With r2SCAN meta-GGA, we obtain for I6K2O18Zr in R-3 (at 300 K) a lattice thermal conductivity of 1.3 W/(m K), an isotopically pure lattice thermal conductivity of 1.3 W/(m K), a lattice thermal conductivity in 100 nm grains of 1.1 W/(m K), a lattice thermal diffusivity of 0.62 mm²/s, an isochoric heat capacity of 2.02 MJ/(m³ K) and a heat capacity weighted anharmonic linewidth percent of frequency of 3.2.